Computed values

| Formula | Functional | Result |
|---|---|---|
| P213 CoSi(110) on Fd-3m Ca2Ta2O7(110) | r²SCAN+rVV10 | minimum atom–atom distance between film and substrate 1.68 Å; dipole potential step across the interface 1.07 eV |
| Fm3̄m Ac(100)/F4̄3m AlSb(100) | r²SCAN+rVV10 | minimum atom–atom distance between film and substrate 3.19 Å; dipole potential step across the interface -1.25 eV |
| Fm3̄m TaN(100)/I4̄2d CuAlSe₂(110) | r²SCAN+rVV10 | minimum atom–atom distance between film and substrate 1.83 Å; dipole potential step across the interface -1.66 eV |
| Fd3̄m MgAl₂O₄(100)/Fd3̄m Si(110), coincidence cell 3 | r²SCAN+rVV10 | minimum atom–atom distance between film and substrate 1.68 Å |
| Fm3̄m Pt(111)/R3̄c TeO₃(112̄0), coincidence cell 2 | r²SCAN+rVV10 | minimum atom–atom distance between film and substrate 1.98 Å; dipole potential step across the interface -0.959 eV |
| Pnma PtSi(100)/R3̄m Ba₃Nb₂O₈(0001) | r²SCAN+rVV10 | minimum atom–atom distance between film and substrate 1.77 Å |
| P4̄3m Cu₃VSe₄(110)/Fd3̄m ZnAl₂O₄(110) | r²SCAN+rVV10 | minimum atom–atom distance between film and substrate 2.03 Å |
| F4̄3m InP(100)/F4̄3m GaAs(100), coincidence cell 2 | r²SCAN+rVV10 | d_min across the interface 2.37 Å |